At the r2SCAN level, cubic Sr4Al6PoO12 (#217) shows an Al quadrupolar coupling constant CQ (absolute value) of 5.38 MHz, a highest ν_NQR(Al) of 1.61 MHz, a zz component of the Po electric-field-gradient tensor in its principal axis system of 0.00 ×10²¹ V/m², a zz component of the O electric-field-gradient tensor in its principal axis system of 2.20 ×10²¹ V/m², an EFG asymmetry (O) of 0.78 and an O quadrupolar coupling constant CQ (absolute value) of 1.36 MHz.
According to r2SCAN, orthorhombic Ca2PtCu2 (#71) has a Cu quadrupolar coupling constant CQ (absolute value) of 39.3 MHz and a highest ν_NQR(Cu) of 19.8 MHz.
According to r2SCAN, Co2PdPtSi2 (P4mm) has a Pd quadrupolar coupling constant CQ (absolute value) of 79.8 MHz and a highest ν_NQR(Pd) of 24.0 MHz.
According to r2SCAN, trigonal TlAgZrF6 (#149) has a Zr quadrupolar coupling constant CQ (absolute value) of 10.8 MHz, a highest ν_NQR(Zr) of 3.23 MHz, a zz component of the F electric-field-gradient tensor in its principal axis system of -2.41 ×10²¹ V/m² and an EFG asymmetry (F) of 0.59.
According to r2SCAN+rVV10, monoclinic Na3La2ScTe6 (#12) has a Sc quadrupolar coupling constant CQ (absolute value) of 2.55 MHz and a highest ν_NQR(Sc) of 0.536 MHz.
According to r2SCAN+U, triclinic Ca2CuPo4O10Cl2 (#2) has a Cu quadrupolar coupling constant CQ (absolute value) of 61.8 MHz, a highest ν_NQR(Cu) of 31.0 MHz, a zz component of the Cl electric-field-gradient tensor in its principal axis system of -3.42 ×10²¹ V/m², an EFG asymmetry (Cl) of 0.45, a Cl quadrupolar coupling constant CQ (absolute value) of 6.76 MHz and a highest ν_NQR(Cl) of 3.49 MHz.
According to r2SCAN, tetragonal CsK2IrO4 (#139) has a K quadrupolar coupling constant CQ (absolute value) of 1.08 MHz, a highest ν_NQR(K) of 0.538 MHz, a zz component of the O electric-field-gradient tensor in its principal axis system of -1.95 ×10²¹ V/m², an O quadrupolar coupling constant CQ (absolute value) of 1.21 MHz and a highest ν_NQR(O) of 0.349 MHz.
At the r2SCAN+U+rVV10 level, trigonal CsBiVI6 (#149) shows a Bi quadrupolar coupling constant CQ (absolute value) of 16.3 MHz, a highest ν_NQR(Bi) of 2.71 MHz, a zz component of the V electric-field-gradient tensor in its principal axis system of 0.087 ×10²¹ V/m², an EFG asymmetry (V) of 0.00, a V quadrupolar coupling constant CQ (absolute value) of 0.109 MHz and a highest ν_NQR(V) of 0.023 MHz.
At the r2SCAN level, tetragonal BaMgZn3 (#131) shows a Mg quadrupolar coupling constant CQ (absolute value) of 8.45 MHz and a highest ν_NQR(Mg) of 2.24 MHz.
According to r2SCAN, Cs2Mg(SeO4)2·6H2O Tutton's salt has a Mg quadrupolar coupling constant CQ (absolute value) of 3.91 MHz, a highest ν_NQR(Mg) of 1.11 MHz, a zz component of the Se electric-field-gradient tensor in its principal axis system of -1.38 ×10²¹ V/m² and an EFG asymmetry (Se) of 0.87.
According to r2SCAN, orthorhombic Ba2SrZn2 (#65) has a Sr quadrupolar coupling constant CQ (absolute value) of 10.5 MHz, a highest ν_NQR(Sr) of 1.75 MHz, a zz component of the Zn electric-field-gradient tensor in its principal axis system of 5.55 ×10²¹ V/m², an EFG asymmetry (Zn) of 0.39, a Zn quadrupolar coupling constant CQ (absolute value) of 16.4 MHz and a highest ν_NQR(Zn) of 4.78 MHz.
According to r2SCAN, tetragonal Sr2CuAgN (#123) has a Cu quadrupolar coupling constant CQ (absolute value) of 44.8 MHz, a highest ν_NQR(Cu) of 22.4 MHz, a zz component of the Ag electric-field-gradient tensor in its principal axis system of -5.02 ×10²¹ V/m², an EFG asymmetry (Ag) of 0.00, a zz component of the N electric-field-gradient tensor in its principal axis system of 3.68 ×10²¹ V/m² and an EFG asymmetry (N) of 0.00.